With r2SCAN+rVV10, we obtain for orthorhombic Rb4ClF3 (Cmmm) an average Bader volume of Rb of 26.8 Å3, an average Bader volume of Cl of 34.2 Å3 and an average Bader volume of F of 19.6 Å3.
With G0W0 from r2SCAN, we obtain for tetragonal ThZnAsN (P4/nmm) (start: r²SCAN) a minimum direct G0W0 band gap (r2SCAN starting point) of 1.20 eV and an offset of the smallest direct gap above the band gap in G0W0 starting from r2SCAN of 0.00 eV.
With r2SCAN+rVV10 with HSE06 band edges, we obtain for AuAl2(111)/1L-ZrS3 (remark: the sheet didn't stay whole; this method failed a lab check: a barrier's change between two contacts, against spectra) an n-type Schottky barrier of 0.339 eV and a p-type Schottky barrier of 1.685 eV.
With DFT-HSE06, we obtain for orthorhombic Sc5AlN6 (Pmmm) a calculated VBM–CBM gap of 1.17 eV.
Calculations on purple plague (AuAl2) with DFT-r2SCAN yield a visible light transmittance of a film 200 nm thick of 1 %, a plasmonic figure of merit −ε′/ε″ at 555 nm of 0.00, an optical reflectivity at a wavelength of 555 nm of 22 % and a difference in reflectivity between polarization directions at a wavelength of 555 nm of 0 points.
With DFT-HSE06, we obtain for Ba6Bi3As (P21/c) a calculated VBM–CBM gap of 0.96 eV.
Calculations on orthorhombic Mg2Zn2In (Cmmm) with DFT-r2SCAN yield an optical dielectric constant (real part, 633 nm) of -21 and an imaginary part of the relative permittivity at 633 nm of 27.
With AFQMC on cohesion (with the RPA's size correction), we obtain for trigonal InGeS3 (P-31m) a cohesive energy from auxiliary-field quantum Monte Carlo of 3.69 eV atom⁻¹ and a correlation fraction of the cohesive energy (E_coh^corr/E_coh) of 46.5 %.
Calculations on cubic GdRuGa3 (Pm-3m) with DFT-r2SCAN yield a C_abs/V of a small sphere in water (400–700 nm) of 14 μm²/μm³ and a C_abs/V of a small sphere in water (700–1350 nm) of 4.5 μm²/μm³.
With DFT-HSE06, we obtain for a Ta-site vacancy (VTa) in M-LiTa3O8 (Wyckoff site 8f, x = 0.24, y = 0.09, z = 0.75) an E(-2/-5) - E_VBM of 2.56 eV and an E_CBM - E(-2/-5) of 2.42 eV.
Calculations on orthorhombic K2Cr3As3 (Amm2) with DFT-r2SCAN yield a mean-field transition temperature TMF of 1700 K and a spin wave (SW) bandwidth WSW of 433 meV.
With DFT-r2SCAN, we obtain for cubic Sc2RuAl (Fm-3m) a modulus of rigidity (G) of 46 GPa and a Young's modulus (Y) of 122 GPa.
Calculations on monoclinic C12H10Br6CuN2O2 (P2_1/c) with r2SCAN+rVV10 yield an on-site magnetic moment m_Cu of 0.63 Bohr magnetons and an on-site magnetic moment m_O of 0.06 Bohr magnetons.
With DFT-r2SCAN, we obtain for cubic Sr2YPdO6 (Fm-3m) an optical dielectric constant (real part, 633 nm) of 4.4 and an imaginary part of the relative permittivity at 633 nm of 0.35.
Calculations on La2CuTi3O10 (I-4m2) with DFT-r2SCAN yield a NN Ti–O separation of 1.79 Å, a NN Cu–O separation of 1.98 Å and a NN La–O separation of 2.50 Å.
Calculations on S substituting for O (SO) in orthorhombic Au2(SeO3)2(SeO4) (Cmc2_1) (crystallographic site 8b, atomic coordinates (0.08, 0.04, 0.18)) with DFT-HSE06 yield an E(+1/0) - E_VBM of 0.63 eV and an E_CBM - E(+1/0) of 2.04 eV.
Calculations on cubic Er3InO (Pm-3m) with DFT-PBEsol yield a total magnetic moment per atom of 1.43 μ_B/atom.
Calculations on rhombohedral MgFeSn2O6 (R3) with SevenNet-l3i5 (machine-learned potential) yield a modulus of rigidity (Hill average) of 47.91 GPa, an E_VRH of 128.3 GPa, a single-crystal elastic constant C11 of 236.7 GPa, a single-crystal elastic constant C12 of 119.6 GPa, a single-crystal elastic constant C13 of 81.12 GPa and a single-crystal elastic constant C33 of 183.2 GPa.
Calculations on rhombohedral Ba4NpS6 (R-3c) with r2SCAN+rVV10 yield an electron mass m* in the basal (ab) plane of 9.3 m_e and an electron effective mass along c of 1.8 m_e.
With Boltzmann equation in r2SCAN, we obtain for monoclinic Cs4ZnGa2SnTe8 (Cc) a ratio of coherence conductivity κc to total lattice thermal conductivity κL at room temperature (BTE with the r2SCAN functional) of 43.96 %, a ratio of largest to smallest principal lattice thermal conductivity at room temperature from the phonon Boltzmann equation at the r²SCAN level of 1.82, a minimum over directions of the lattice thermal conductivity κl at room temperature from r2SCAN Boltzmann transport of 0.17 W m-1 K-1, a ⟨Γ/ω⟩ (phonon BTE, r2SCAN, 300 K) of 6.09 % and an average lattice thermal conductivity at room temperature (r2SCAN) of 0.26 W m-1 K-1.
With r2SCAN+U+rVV10, we obtain for rhombohedral CrO(OH) (R3m) a conduction-band effective mass of 1.60 m_e.
Calculations on Ni9GaSi2 (P4/mmm) with DFT-r2SCAN yield a CIE 1976 lightness of 86, an a* of -2, a CIE b* of 4 and a chroma in the CIE L*a*b* colour space of 4.
With DFT-r2SCAN, we obtain for orthorhombic ZrCrFe (Amm2) a modulus of rigidity (G) of 58.8 GPa, a Young's modulus (Y) of 148 GPa, a Poisson ratio of 0.26, a density of 7.01 g/cm3, a modulus of hydrostatic compression of 103 GPa and a universal anisotropy index A^U of 0.09.
With DFT-HSE06, we obtain for a native Sm interstitial (Sm_{i}) in trigonal Sm2O2(CN2) (P-3m1) (remark: further charges may be stable; 4f levels left out) an E(0/-1) - E_VBM of 4.16 eV, an E_CBM - E(0/-1) of 0.89 eV, an E(-1/-3) - E_VBM of 4.51 eV and an E_CBM - E(-1/-3) of 0.54 eV.
Calculations on orthorhombic Lu3GaSe2 (Immm) with DFT-r2SCAN yield an imaginary part of the dielectric constant due to interband transitions at 0.5 eV of 19, an imaginary part of the dielectric constant due to interband transitions at 0.75 eV of 21, an imaginary part of the dielectric constant due to interband transitions at 1 eV of 20, an imaginary part of the dielectric constant due to interband transitions at 1.25 eV of 16, an imaginary part of the dielectric constant due to interband transitions at 1.5 eV of 13 and an imaginary part of the dielectric constant due to interband transitions at 2 eV of 10.
Calculations on monoclinic K3Y2TiS6 (C2/m) with DFT-r2SCAN yield a conduction-band effective mass of 2.20 m_e.
With HSE06 + spin-orbit coupling, we obtain for holes in AuPS4 (P-1) a Seebeck coefficient S at T = 600 K and doping concentration 1e+18 cm⁻³ of 621 μV/K, a Seebeck coefficient S at T = 600 K and doping concentration 1e+19 cm⁻³ of 423 μV/K, a Seebeck coefficient S at T = 600 K and doping concentration 1e+20 cm⁻³ of 232 μV/K and a Seebeck coefficient S at T = 600 K and doping concentration 1e+21 cm⁻³ of 80 μV/K.
Calculations on ZrCo3Al2 (P4/mmm) with MACE-MPA-0 (machine-learned potential) yield a bulk modulus B0 of 164 GPa.
Calculations on tetragonal LaTiNi2Zn (I-4m2) with DFT-PBEsol yield a wavenumber of the lowest-lying optical phonon at the Brillouin zone centre (negative if imaginary) of 93.47 cm⁻¹.
With PET-OMat-S (machine-learned potential), we obtain for YPt2Ge (P63/mmc) a modulus of rigidity (Hill average) of 44.99 GPa, an E_VRH of 121.5 GPa, a single-crystal elastic constant C11 of 203.6 GPa, a single-crystal elastic constant C12 of 145.0 GPa, a single-crystal elastic constant C13 of 82.19 GPa and a single-crystal elastic constant C33 of 204.9 GPa.
Calculations on tetragonal BeHgSi2As4 (I-4) with MACE-MPA-0 (machine-learned potential) yield a V/N of 22.1 A^3/atom.
Calculations on cubic V2MoRu (Fm-3m) with DFT-r2SCAN yield a phonon-limited resistivity at room temperature along the most conductive direction (r2SCAN) of 15.26 μΩ·cm.